Calculations on η′-Cu<sub>6</sub>Sn<sub>5</sub> with r2SCAN yield a largest phonon frequency in the Brillouin zone of 227 cm-1, an average phonon frequency of 125 cm-1, a Debye temperature Θ<sub>D</sub> based on the mean phonon frequency ⟨ω⟩ of 240 K, a maximum phonon gap width Δω<sub>max</sub> of 0 cm-1, a zero-point energy correction of 23.3 meV per atom and a specific heat capacity at constant volume c<sub>V</sub> (T = 298 K) of 0.272 J/(g K).

With r2SCAN, we obtain for Ca<sub>3</sub>O<sub>6</sub>RhY [R-3c, rhombohedral] a largest phonon frequency in the Brillouin zone of 638 cm-1, an ω<sub>LO</sub>,max at Γ of 638 cm-1, an average phonon frequency of 312 cm-1, a Debye temperature Θ<sub>D</sub> based on the mean phonon frequency ⟨ω⟩ of 599 K, a maximum phonon gap width Δω<sub>max</sub> of 20 cm-1 and a zero-point energy correction of 58.1 meV per atom.

Calculations on CaO<sub>9</sub>Ti<sub>4</sub> [P4/n, tetragonal] with r2SCAN yield a largest phonon frequency in the Brillouin zone of 1035 cm-1, an ω<sub>LO</sub>,max at Γ of 1035 cm-1, an average phonon frequency of 397 cm-1, a Debye temperature Θ<sub>D</sub> based on the mean phonon frequency ⟨ω⟩ of 761 K, a maximum phonon gap width Δω<sub>max</sub> of 150 cm-1 and a zero-point energy correction of 73.8 meV per atom.

With r2SCAN, we obtain for LiHoSe2 [R-3m] a largest phonon frequency in the Brillouin zone of 318 cm-1, an ω<sub>LO</sub>,max at Γ of 317 cm-1, an average phonon frequency of 139 cm-1, a Debye temperature Θ<sub>D</sub> based on the mean phonon frequency ⟨ω⟩ of 268 K, a maximum phonon gap width Δω<sub>max</sub> of 0 cm-1 and a zero-point energy correction of 25.9 meV per atom.

Calculations on Ag6BiF12 [P-1] with r2SCAN (remark: may be too low, without LO-TO splitting) yield a largest phonon frequency in the Brillouin zone of 448 cm-1.

Calculations on At<sub>2</sub>Ti [P-3m1, trigonal] with r²SCAN+rVV10 yield a largest phonon frequency in the Brillouin zone of 206 cm-1, an ω<sub>LO</sub>,max at Γ of 206 cm-1, an average phonon frequency of 97 cm-1, a Debye temperature Θ<sub>D</sub> based on the mean phonon frequency ⟨ω⟩ of 186 K, a maximum phonon gap width Δω<sub>max</sub> of 73 cm-1 and a zero-point energy correction of 18.0 meV per atom.

Calculations on AgCuF<sub>6</sub> [P312, trigonal] with r2SCAN yield a largest phonon frequency in the Brillouin zone of 551 cm-1, an ω<sub>LO</sub>,max at Γ of 551 cm-1, an average phonon frequency of 284 cm-1, a Debye temperature Θ<sub>D</sub> based on the mean phonon frequency ⟨ω⟩ of 545 K and a zero-point energy correction of 52.9 meV per atom.

Calculations on BaO<sub>8</sub>S<sub>2</sub>Zn [P-3, trigonal] with r2SCAN yield a largest phonon frequency in the Brillouin zone of 1223 cm-1, an ω<sub>LO</sub>,max at Γ of 1213 cm-1, an average phonon frequency of 473 cm-1, a Debye temperature Θ<sub>D</sub> based on the mean phonon frequency ⟨ω⟩ of 907 K, a maximum phonon gap width Δω<sub>max</sub> of 355 cm-1 and a zero-point energy correction of 87.9 meV per atom.